First-principles data

## In4SnBi in Pmma
r2SCAN results
plasma frequency: 6.31 eV
rms Fermi velocity: 10.1 ×10⁵ m/s
resistivity times mean free path: 13.2 ×10⁻¹⁶ Ω m²
lowest plasma frequency: 5.25 eV
highest plasma frequency: 7.02 eV
resistivity times mean free path along best axis: 10.9 ×10⁻¹⁶ Ω m²

## MnTeF2 in No. 166
r2SCAN+U+rVV10 results
plasma frequency: 5.84 eV
rms Fermi velocity: 9.03 ×10⁵ m/s
resistivity times mean free path: 16.6 ×10⁻¹⁶ Ω m²
lowest plasma frequency: 0.13 eV
highest plasma frequency: 7.16 eV
resistivity times mean free path along best axis: 11.1 ×10⁻¹⁶ Ω m²

## Y3Ni11Ge4 in P63/mmc
r2SCAN results
plasma frequency: 1.93 eV
rms Fermi velocity: 1.54 ×10⁵ m/s
resistivity times mean free path: 22.7 ×10⁻¹⁶ Ω m²
lowest plasma frequency: 1.81 eV
highest plasma frequency: 2.14 eV
resistivity times mean free path along best axis: 20.6 ×10⁻¹⁶ Ω m²

## Sc4NiRh2Ag in No. 166
r2SCAN results
plasma frequency: 4.83 eV
rms Fermi velocity: 5.08 ×10⁵ m/s
resistivity times mean free path: 11.1 ×10⁻¹⁶ Ω m²
lowest plasma frequency: 4.83 eV
highest plasma frequency: 4.84 eV
resistivity times mean free path along best axis: 11.1 ×10⁻¹⁶ Ω m²

## CrCo2Ru in No. 123
r2SCAN results
plasma frequency: 4.37 eV
rms Fermi velocity: 3.55 ×10⁵ m/s
resistivity times mean free path: 10.1 ×10⁻¹⁶ Ω m²
lowest plasma frequency: 4.16 eV
highest plasma frequency: 4.77 eV
resistivity times mean free path along best axis: 8.30 ×10⁻¹⁶ Ω m²

## Ti2IrZn in No. 123
r2SCAN results
plasma frequency: 4.44 eV
rms Fermi velocity: 3.97 ×10⁵ m/s
resistivity times mean free path: 10.6 ×10⁻¹⁶ Ω m²
lowest plasma frequency: 3.78 eV
highest plasma frequency: 5.52 eV
resistivity times mean free path along best axis: 7.91 ×10⁻¹⁶ Ω m²

## Sr3Zn4In2 in No. 12
r2SCAN results
plasma frequency: 3.55 eV
rms Fermi velocity: 4.95 ×10⁵ m/s
resistivity times mean free path: 21.0 ×10⁻¹⁶ Ω m²
lowest plasma frequency: 3.03 eV
highest plasma frequency: 3.99 eV
resistivity times mean free path along best axis: 16.9 ×10⁻¹⁶ Ω m²

## CaZrCu2 in No. 123
r2SCAN results
plasma frequency: 3.83 eV
rms Fermi velocity: 4.07 ×10⁵ m/s
resistivity times mean free path: 14.7 ×10⁻¹⁶ Ω m²
lowest plasma frequency: 2.15 eV
highest plasma frequency: 4.44 eV
resistivity times mean free path along best axis: 11.2 ×10⁻¹⁶ Ω m²

## GdIn in P4/mmm
r2SCAN results
plasma frequency: 3.76 eV
rms Fermi velocity: 4.85 ×10⁵ m/s
resistivity times mean free path: 19.4 ×10⁻¹⁶ Ω m²
lowest plasma frequency: 2.41 eV
highest plasma frequency: 4.28 eV
resistivity times mean free path along best axis: 15.3 ×10⁻¹⁶ Ω m²